r2SCAN+U gives SrLa$_{2}$Co$_{3}$O$_{9}$ (P-1, no. 2) an electron density-of-states effective mass of 0.96 m₀, an effective density of states for electrons at T = 300 K of 2.4e+19 cm⁻³, an energy difference from the first conduction band to the next with the same spin of 0.32 eV, an absolute energy difference between the majority- and minority-spin conduction band edges of 0.35 eV, a m$_{h}$* of 0.66 m₀ and a hole DOS mass m$_{dh}$ of 0.67 m₀.

r²SCAN predicts that SiO$_{2}$ (C2/m, no. 12) has an electron density-of-states effective mass of 0.68 m₀, an effective density of states for electrons at T = 300 K of 1.4e+19 cm⁻³, a gap to the next-higher conduction band of 1.11 eV, a m$_{h}$* of 32 m₀, a hole DOS mass m$_{dh}$ of 14 m₀ and a valence band effective density of states N$_{v}$ at 300 K of 1.2e+21 cm⁻³.

r²SCAN predicts that TaNiGa (F-43m, no. 216) has an electron density-of-states effective mass of 1.2 m₀, an effective density of states for electrons at T = 300 K of 3.5e+19 cm⁻³, a gap to the next-higher conduction band of 1.09 eV, a m$_{h}$* of 0.32 m₀, a hole DOS mass m$_{dh}$ of 1.2 m₀ and a valence band effective density of states N$_{v}$ at 300 K of 3.2e+19 cm⁻³.

r²SCAN gives MgGeTeO$_{6}$ (P-31c, no. 163) an electron density-of-states effective mass of 0.39 m₀, an effective density of states for electrons at T = 300 K of 6.2e+18 cm⁻³, a gap to the next-higher conduction band of 1.04 eV, a m$_{h}$* of 5.4 m₀, a hole DOS mass m$_{dh}$ of 13 m₀ and a valence band effective density of states N$_{v}$ at 300 K of 1.2e+21 cm⁻³.

r2SCAN+rVV10 predicts that C2H2N4O3 (P21/c) has an electron density-of-states effective mass of 9.3 m₀, an effective density of states for electrons at T = 300 K of 7.1e+20 cm⁻³, a gap to the next-higher conduction band of 0.00 eV, a m$_{h}$* of 10 m₀, a hole DOS mass m$_{dh}$ of 13 m₀ and a valence band effective density of states N$_{v}$ at 300 K of 1.2e+21 cm⁻³.

r2SCAN+rVV10 gives C$_{10}$H$_{14}$O$_{5}$ (P-1, no. 2) an electron density-of-states effective mass of 4.9 m₀, an effective density of states for electrons at T = 300 K of 2.8e+20 cm⁻³, a gap to the next-higher conduction band of 0.10 eV, a m$_{h}$* of 3.7 m₀, a hole DOS mass m$_{dh}$ of 4.5 m₀ and a valence band effective density of states N$_{v}$ at 300 K of 2.4e+20 cm⁻³.

r²SCAN gives LiBa$_{3}$NbO$_{6}$ (R-3c, no. 167) an electron density-of-states effective mass of 2.5 m₀, an effective density of states for electrons at T = 300 K of 1e+20 cm⁻³, a gap to the next-higher conduction band of 0.43 eV, a m$_{h}$* of 4.3 m₀, a hole DOS mass m$_{dh}$ of 11 m₀ and a valence band effective density of states N$_{v}$ at 300 K of 9.2e+20 cm⁻³.

r2SCAN+rVV10 predicts that K$_{2}$AgSrCl$_{5}$ (Cmc2$_{1}$, no. 36) has an electron density-of-states effective mass of 0.47 m₀, an effective density of states for electrons at T = 300 K of 8e+18 cm⁻³, a gap to the next-higher conduction band of 0.79 eV, a m$_{h}$* of 2.6 m₀, a hole DOS mass m$_{dh}$ of 3.6 m₀ and a valence band effective density of states N$_{v}$ at 300 K of 1.7e+20 cm⁻³.

r²SCAN predicts that CuZnP$_{2}$O$_{7}$ (C2, no. 5) has an electron density-of-states effective mass of 9.7 m₀, an effective density of states for electrons at T = 300 K of 7.5e+20 cm⁻³, an energy difference from the first conduction band to the next with the same spin of 3.35 eV, a m$_{h}$* of 9.9 m₀, a hole DOS mass m$_{dh}$ of 12 m₀ and a valence band effective density of states N$_{v}$ at 300 K of 1e+21 cm⁻³.

r2SCAN+rVV10 predicts that ReBrCl3 (C2/m) has an electron density-of-states effective mass of 4.2 m₀, an effective density of states for electrons at T = 300 K of 2.2e+20 cm⁻³, an energy difference from the first conduction band to the next with the same spin of 0.04 eV, a m$_{h}$* of 5.5 m₀, a hole DOS mass m$_{dh}$ of 11 m₀ and a valence band effective density of states N$_{v}$ at 300 K of 9.1e+20 cm⁻³.

r2SCAN+U+rVV10 gives (NH4)2Fe(C2O4)Cl3·2H2O (P21/m) an electron density-of-states effective mass of 30 m₀, an effective density of states for electrons at T = 300 K of 4e+21 cm⁻³, an energy difference from the first conduction band to the next with the same spin of 0.00 eV, a m$_{h}$* of 5.3 m₀, a hole DOS mass m$_{dh}$ of 5.8 m₀ and a valence band effective density of states N$_{v}$ at 300 K of 3.5e+20 cm⁻³.

r²SCAN gives FrGa(SO4)2 (P-3) an electron density-of-states effective mass of 0.54 m₀, an effective density of states for electrons at T = 300 K of 1e+19 cm⁻³, a gap to the next-higher conduction band of 1.68 eV, a m$_{h}$* of 4.8 m₀, a hole DOS mass m$_{dh}$ of 7.8 m₀ and a valence band effective density of states N$_{v}$ at 300 K of 5.5e+20 cm⁻³.